First-principles data

Task: estimate the r2SCAN+rVV10 result for orthorhombic CsNaLiBr$_3$ in Cmcm, orthorhombic.
Answer: energy of formation -1.9 eV/atom

Q: What does r²SCAN give for PbIn2S4 in Pnma?
A: The electrons per atom (filled shells, Pb 6s) is 1.9, the band centre from the valence band top (filled shells, Pb 6s) is -6.73 eV, the electrons per atom (filled shells, Pb 6p) is 1.4, the electrons per atom (filled shells, In 5s) is 0.9, the band centre from the valence band top (filled shells, In 5s) is -5.88 eV and the electrons per atom (filled shells, In 5p) is 1.6.

Q: What does PET-MAD-S 1.6 (machine-learned potential) give for tetragonal Sr$_2$NaLaIr in P4/mmm, tetragonal?
A: The shear modulus (Hill average) is 15.06 GPa, the Young's modulus (Hill average) is 38.98 GPa, the elastic constant C11 is 52.64 GPa, the elastic constant C12 is 7.60 GPa, the elastic constant C13 is 20.16 GPa and the elastic constant C33 is 105.8 GPa.

Task: estimate the MS0 result for tetragonal YCrRh$_6$ in P4/mmm, tetragonal.
Answer: energy of formation -0.2 eV/atom

Q: What does r²SCAN give for Ca3Au2Al9 in Immm?
A: The mean Bader charge (Ca) is 1.32 e, the mean Bader charge (Au) is -2.64 e and the mean Bader charge (Al) is 0.14 e.

Task: estimate the DD-RSH-CAM result for V on Cu's site in CuAlTe2 in I-42d.
Answer: transition level below conduction band (+1/0) 0.77 eV

Q: What does r²SCAN give for PdPtCu4 in Cmcm?
A: The reflectance (450 nm) is 56 %, the reflectance (550 nm) is 62 %, the reflectance (633 nm) is 64 % and the reflectance (650 nm) is 64 %.

Q: What does r²SCAN give for trigonal YNbF$_6$ in P312, trigonal?
A: The volume is 17 Å³/atom.

Q: What does r2SCAN+rVV10 give for Ag2Se6UY2 in P-1?
A: The effective density of valence states at 300 K is 2.6e+20 per cm³, the distance to the next valence band of its spin is 0.01 eV and the distance to the valence top of the other spin is 0.45 eV.

Task: estimate the r2SCAN+U result for triclinic Sr$_2$TiTaO$_6$ in P$\bar{1}$, triclinic.
Answer: Curie Weiss temperature -85 K

Task: estimate the r²SCAN result for Cr5C2 in C2/c.
Answer: magnetisation 0.090 T and spin polarisation at Fermi level 2 %

Task: estimate the r2SCAN+U result for SrMn4O8 in C2/m.
Answer: isochoric specific heat at 298 K 0.545 J/(g K)

Q: What does LDA (VWN) give for monoclinic PdGeS$_4$ in P2/m, monoclinic?
A: The computed smallest direct gap is 0.655 eV.

Task: estimate the r²SCAN result for monoclinic La$_5$CoAg in C2/c, monoclinic.
Answer: electrons per atom (filled shells, Ag 4d) 9.7 and band centre from the Fermi level (filled shells, Ag 4d) -4.88 eV

Q: What does r2SCAN+rVV10 give for the (11-2) surface of KAlTe2 in C2/c (remark: about 0.6 eV more on a face of like energy; a learned potential puts a cut that couldn't be used 0.11 J/m² lower)?
A: The surface semilocal ionisation energy is 4.28 eV and the surface semilocal electron affinity is 1.79 eV.

Q: What does r2SCAN+rVV10 give for I4/mmm TiAl3(112) on P63mc BeO(10-10) (remark: this method failed a lab check: work of separation)?
A: The work of separation is 0.736 J/m².